{"formula": "Ge11SiC4", "sg": "Pm", "case": "neutral Ge vacancy (site 7 of 11), 48-atom cell", "xc": "HSE06 hybrid DFT", "calculated energy of the lowest unoccupied state relative to the highest occupied state [eV]": 0.000}
{"formula": "BaNbO3", "sg": "P6_3/mmc", "xc": "M08-SO", "calculated energy of the lowest unoccupied state relative to the highest occupied state [eV]": 3.526}
{"formula": "InAl2As3", "sg": "P3m1", "case": "neutral As monovacancy (site 3 of 6), 36-atom supercell", "xc": "DFT-LDA", "calculated energy of the lowest unoccupied state relative to the highest occupied state [eV]": 0.000}
{"formula": "chalcopyrite ZnSnSb2", "case": "Ag incorporated on the Sn sublattice, on 1 of 8 sublattice sites", "xc": "HSE06 hybrid DFT", "calculated energy of the lowest unoccupied state relative to the highest occupied state [eV]": 0.000, "calculated largest energy gap near the Fermi level [eV]": 0.221, "observed": "undoped ZnSnSb2 (chalcopyrite, I-42d): band gap 0.4 eV (298 K)"}
{"formula": "AgSnSb", "sg": "F-43m", "case": "neutral H at an interstitial site, 24-atom supercell", "xc": "TM", "calculated energy of the lowest unoccupied state relative to the highest occupied state [eV]": 0.000}
{"formula": "US2O9", "sg": "P-1", "case": "P substituting for O (site 1 of 9), 1 in 18", "xc": "r2SCAN0", "calculated energy of the lowest unoccupied state relative to the highest occupied state [eV]": 3.297, "total magnetization of the cell [Bohr magnetons]": 1, "maximum site-projected spin moment [Bohr magnetons]": 0.314}